First-principles data

DFT (PBEsol) run on C15 ZrMn2 (Fd-3m) finished: cell volume V (Z = 8) = 332.2 Å³